DFT results

Task: estimate the DFT (r2SCAN) result for ordered Sr0.5Ca0.5Ag5 (space group Pmmm, no. 47).
Answer: magnitude of the Ca quadrupole coupling constant 2.26 MHz and highest ν_NQR(Ca) 0.485 MHz

Q: What does r2SCAN+rVV10 give for C12H18Cl4N2OZn (space group P-1, no. 2)?
A: The magnitude of the O quadrupole coupling constant is 7.86 MHz and the highest ν_NQR(O) is 2.12 MHz.

Q: What does DFT (r2SCAN) give for diaspore (AlO(OH)) (space group Pnma)?
A: The magnitude of the H quadrupole coupling constant is 0.194 MHz and the highest ν_NQR(H) is 0.146 MHz.

Q: What does r2SCAN+rVV10 give for SrCaMnSe3 (space group Pnma)?
A: The magnitude of the Ca quadrupole coupling constant is 0.765 MHz, the highest ν_NQR(Ca) is 0.154 MHz, the electric field gradient (EFG) V_zz at manganese nuclei is 0.73 ×10²¹ V/m², the electric field gradient asymmetry η at the manganese nucleus is 0.21, the magnitude of the Mn quadrupole coupling constant is 5.81 MHz and the highest ν_NQR(Mn) is 1.73 MHz.

Task: estimate the r2SCAN+rVV10 result for BiCaSr (space group P4/nmm, no. 129).
Answer: magnitude of the Ca quadrupole coupling constant 1.11 MHz, highest ν_NQR(Ca) 0.237 MHz, electric field gradient (EFG) V_zz at bismuth nuclei 9.95 ×10²¹ V/m², electric field gradient asymmetry η at the bismuth nucleus 0.00, magnitude of the Bi quadrupole coupling constant 102 MHz and highest ν_NQR(Bi) 16.9 MHz

Task: estimate the DFT (r2SCAN) result for CuPd4La2P3 (space group P-4m2, no. 115).
Answer: magnitude of the Cu quadrupole coupling constant 19.2 MHz and highest ν_NQR(Cu) 9.59 MHz

Q: What does DFT (r2SCAN) give for Co2GeAs (space group P2_1/c, no. 14)?
A: The magnitude of the As quadrupole coupling constant is 68.9 MHz and the highest ν_NQR(As) is 36.8 MHz.

Q: What does DFT (r2SCAN) give for GaTaSc (space group P4/nmm, no. 129)?
A: The magnitude of the Ta quadrupole coupling constant is 150 MHz, the highest ν_NQR(Ta) is 32.2 MHz, the electric field gradient (EFG) V_zz at gallium nuclei is -3.69 ×10²¹ V/m², the electric field gradient asymmetry η at the gallium nucleus is 0.00, the magnitude of the Ga quadrupole coupling constant is 15.3 MHz and the highest ν_NQR(Ga) is 7.63 MHz.

Q: What does r2SCAN+U+rVV10 give for Rb2CuI2Cl2 (space group Cmce)?
A: The magnitude of the Cu quadrupole coupling constant is 42.3 MHz, the highest ν_NQR(Cu) is 21.4 MHz, the electric field gradient (EFG) V_zz at iodine nuclei is 40.0 ×10²¹ V/m², the electric field gradient asymmetry η at the iodine nucleus is 0.16, the magnitude of the I quadrupole coupling constant is 666 MHz and the highest ν_NQR(I) is 199 MHz.

Task: estimate the r2SCAN+rVV10 result for LiGeF3 (space group R-3).
Answer: magnitude of the Ge quadrupole coupling constant 85.1 MHz, highest ν_NQR(Ge) 14.2 MHz, electric field gradient (EFG) V_zz at fluorine nuclei 10.8 ×10²¹ V/m² and electric field gradient asymmetry η at the fluorine nucleus 0.23

Task: estimate the DFT (r2SCAN) result for TaHfLaO6 (space group P-31c, no. 163).
Answer: magnitude of the Hf quadrupole coupling constant 883 MHz, highest ν_NQR(Hf) 189 MHz, electric field gradient (EFG) V_zz at tantalum nuclei 6.61 ×10²¹ V/m², electric field gradient asymmetry η at the tantalum nucleus 0.00, magnitude of the Ta quadrupole coupling constant 506 MHz and highest ν_NQR(Ta) 109 MHz

Task: estimate the DFT (r2SCAN) result for ThSrRb2O4 (space group P2/m, no. 10).
Answer: magnitude of the Th quadrupole coupling constant 3979 MHz and highest ν_NQR(Th) 1190 MHz

Task: estimate the DFT (r2SCAN) result for InPd3Mn2 (space group Cmmm, no. 65).
Answer: magnitude of the In quadrupole coupling constant 17.4 MHz and highest ν_NQR(In) 2.86 MHz

Task: estimate the DFT (r2SCAN) result for Cr3NiNa4Se8 (space group R-3m, no. 166).
Answer: magnitude of the Cr quadrupole coupling constant 3.48 MHz and highest ν_NQR(Cr) 1.81 MHz

Task: estimate the r2SCAN+U result for SrCo2V2O8 (strontium cobalt vanadate) (space group I4_1cd, no. 110).
Answer: magnitude of the Co quadrupole coupling constant 103 MHz, highest ν_NQR(Co) 22.1 MHz, electric field gradient (EFG) V_zz at vanadium nuclei -1.85 ×10²¹ V/m², electric field gradient asymmetry η at the vanadium nucleus 0.48, magnitude of the V quadrupole coupling constant 2.32 MHz and highest ν_NQR(V) 0.485 MHz

Task: estimate the DFT (r2SCAN) result for Ca3Mg2In2 (space group Immm).
Answer: magnitude of the In quadrupole coupling constant 353 MHz and highest ν_NQR(In) 58.2 MHz

Q: What does r2SCAN+rVV10 give for NaK2AsI6 (space group R3, no. 146)?
A: The magnitude of the As quadrupole coupling constant is 2.42 MHz and the highest ν_NQR(As) is 1.21 MHz.

Q: What does DFT (r2SCAN) give for RuLa2Ca (space group C2/m, no. 12)?
A: The magnitude of the Ru quadrupole coupling constant is 162 MHz and the highest ν_NQR(Ru) is 48.1 MHz.

Task: estimate the r2SCAN+rVV10 result for TaS2Br (space group Cmcm, no. 63).
Answer: magnitude of the S quadrupole coupling constant 5.26 MHz, highest ν_NQR(S) 2.82 MHz, electric field gradient (EFG) V_zz at bromine nuclei -30.0 ×10²¹ V/m², electric field gradient asymmetry η at the bromine nucleus 0.30, magnitude of the Br quadrupole coupling constant 224 MHz and highest ν_NQR(Br) 114 MHz

Task: estimate the DFT (r2SCAN) result for Ba8PdAu2Zn (space group P2/m).
Answer: magnitude of the Zn quadrupole coupling constant 5.36 MHz and highest ν_NQR(Zn) 1.42 MHz

Task: estimate the DFT (r2SCAN) result for Ca2PtGa3 (space group P63/mmc).
Answer: magnitude of the Ga quadrupole coupling constant 24.0 MHz and highest ν_NQR(Ga) 12.3 MHz

Q: What does DFT (r2SCAN) give for RuNbTa4 (space group Cmmm, no. 65)?
A: The magnitude of the Ru quadrupole coupling constant is 53.2 MHz and the highest ν_NQR(Ru) is 15.4 MHz.

Task: estimate the DFT (r2SCAN) result for Rh5NiV2 (space group I4/mmm, no. 139).
Answer: magnitude of the Ni quadrupole coupling constant 0.773 MHz and highest ν_NQR(Ni) 0.386 MHz

Q: What does r2SCAN+rVV10 give for NbBaK5As4 (space group Cc, no. 9)?
A: The magnitude of the Nb quadrupole coupling constant is 9.43 MHz and the highest ν_NQR(Nb) is 1.46 MHz.